First-principles data

| formula | space group | functional | ε1 at 633 nm | imaginary relative permittivity (2nk) at 633 nm |
|---|---|---|---|---|
| La3SbI3 | I4132, no. 214 | r²SCAN+rVV10 | 1.8 | 3.4 |
| Ta4SeS | P4mm, no. 99 | r²SCAN+rVV10 | -3.7 | 16 |
| tantalum niobium telluride TaNbTe4 | P-6m2, no. 187 | r²SCAN+rVV10 | 13 | 6.2 |
| Sc4PtSe2S | P2/m, no. 10 | r²SCAN | 2.8 | 9.3 |
| intermetallic NiCu5Zn | Cm, no. 8 | r²SCAN | -12 | 16 |
| intermetallic Y2Pt2Au | P4/mbm, no. 127 | r²SCAN | -1.9 | 12 |
| intermetallic Mn2Ni3Ga | P-3m1, no. 164 | r²SCAN | -0.41 | 14 |
| La2Pd5Cu2Ag | P4/mbm | r²SCAN | 3.2 | 27 |
| BaZn5 | Cmcm | r²SCAN | -0.73 | 25 |
| Rh2In2Ga | Immm | r²SCAN | -2.5 | 10 |
| intermetallic TiRh6Al | P4/mmm, no. 123 | r²SCAN | -9.9 | 40 |
| Mg8Pt2Cu | Immm | r²SCAN | -11 | 12 |
| Cu3Ag | C2/m | r²SCAN | -10 | 6.2 |
| fcc RuH | - | r²SCAN | -18 | 29 |
| Sr2Au3Zn4Sn | P-4m2 | r²SCAN | -12 | 22 |
| Mn2CuGeS4 | I-42m, no. 121 | r²SCAN | 4.6 | 6.2 |
| intermetallic Ca2Ag3Zn4In | P-4m2, no. 115 | r²SCAN | -19 | 8.3 |
| intermetallic DyCuSn | P63mc, no. 186 | r²SCAN | 15 | 35 |
| thorium rhodium silicide ThRhSi3 | I4mm, no. 107 | r²SCAN | 8.7 | 25 |
| intermetallic La6IrPd5 | Immm, no. 71 | r²SCAN | 4.0 | 18 |
| intermetallic Hf2RuIn | P4/mmm, no. 123 | r²SCAN | 4.7 | 28 |
| gallium tin germanide GaSnGe2 | I-42d, no. 122 | r²SCAN | 3.4 | 6.7 |
| lanthanum iridium silicide La2IrSi | Amm2, no. 38 | r²SCAN | 3.7 | 17 |
| intermetallic Cu2Sn3 | R-3c, no. 167 | r²SCAN | -33 | 24 |